Computed values

According to DFT-r2SCAN, Cs3AgI2 [Cmcm] has a conventional cell volume of 1327 Å³ and a number of formula units Z of 4.
At the LDA+U level, 2H-BaNiO3 [P6_3/mmc, #194] shows a conventional cell volume (10 atoms) of 125.8 Å³.
According to HSE06+D3, Bi2IrSe5 [P2_1/m, #11] has a conventional cell volume (Z = 4) of 774.1 Å³.
According to DFT (LDA), Mg2TiGeO6 [R3] has a conventional cell volume (hexagonal axes, 30 atoms) of 293.4 Å³.
According to SOGGA, CrB-type ZrSi has a conventional cell volume of 137.1 Å³ and a number of atoms in the cell of 8.
According to r2SCAN+rVV10, BiMnRhSe4 [R3m, #160] has a conventional cell volume (hexagonal axes, Z = 3) of 467.5 Å³.
According to DFT-r2SCAN, CeRhSi3 [I4mm, #107] has a conventional cell volume (Z = 2) of 174.9 Å³.
At the r2SCAN+rVV10 level, BiScO4 [P-1, #2] shows a conventional cell volume of 380.1 Å³ and a number of formula units Z of 5.